DFT results

formula  symmetry  functional  result
Pt5TiGe3  Amm2  PET-OMat-S (machine-learned potential)  cell volume V (18 atoms) 292.6 Å³
Na2CS3  C2/c  r2SCAN+rVV10  cell volume V (24 atoms) 497.5 Å³
Co2PtNi intermetallic  Cmmm  EAM (force field)  cell volume V (Z = 2) 94.06 Å³
BiAsTeS2  R3m  r2SCAN+rVV10  cell volume V (hexagonal axes) 385.1 Å³; number of formula units Z 3; volume per atom 25.67 Å³
K2Ti6O13 (potassium titanium oxide)  Cm  r2SCAN+rVV10  cell volume V (84 atoms) 1133 Å³
Li2AuSb (lithium gold antimonide)  R3m  r2SCAN+rVV10  cell volume V (hexagonal axes, Z = 3) 234.7 Å³
Mg2SeTe  P3m1  HSE  cell volume V 119.1 Å³; number of atoms in the cell 4
La2Y3Sc intermetallic  C2/c  r²SCAN  cell volume V (24 atoms) 805.0 Å³; volume per atom 33.54 Å³
Ca2MnF6  P42/mnm  r2SCAN+U  cell volume V 268.4 Å³; number of formula units Z 2
Ag4TeSe5  I4/m  r²SCAN  cell volume V 437.0 Å³; number of formula units Z 2
FeCo5Al4 intermetallic  P4/mmm  r²SCAN  cell volume V 113.9 Å³; number of formula units Z 1
K2BaO2 (potassium barium oxide)  P-3m1  r²SCAN  cell volume V (Z = 1) 106.1 Å³
RbVF6  R-3m  r2SCAN+rVV10  cell volume V (hexagonal axes) 357.1 Å³; number of formula units Z 3
Ir9Zn5GaSi3 (iridium zinc gallium silicide)  Amm2  r²SCAN  cell volume V 478.8 Å³; number of atoms in the cell 36
NaBiSn2O6  P4/mmm  WC  cell volume V 135.3 Å³; number of atoms in the cell 10
LiLaCdP2 (lithium lanthanum cadmium phosphide)  Pmmm  r²SCAN  cell volume V 100.2 Å³; number of formula units Z 1; volume per atom 20.05 Å³
VGaSe2 (vanadium gallium selenide)  R-3m  GGA-PBEsol  cell volume V (hexagonal axes, 12 atoms) 238.7 Å³
Sr2YAu4Ga3 intermetallic  P-4m2  r²SCAN  cell volume V (Z = 1) 230.7 Å³
CaTlSeCl  R3m  DFT-LDA  cell volume V (hexagonal axes) 331.1 Å³; number of formula units Z 3
NiPd7Al8 intermetallic  Cm  GGA-PBEsol  cell volume V 473.7 Å³; number of formula units Z 2
GdO  P3m1  r2SCAN+rVV10  cell volume V (Z = 19) 659.3 Å³
MoSi (molybdenum silicide)  P4/nmm  r²SCAN  cell volume V 55.68 Å³; number of atoms in the cell 4
hedenbergite (CaFeSi2O6)  -  r2SCAN+U  cell volume V 452.4 Å³; number of formula units Z 4
Sn5C4O  R-3m  GGA-PBEsol  cell volume V (hexagonal axes, Z = 3) 414.5 Å³; volume per atom 13.82 Å³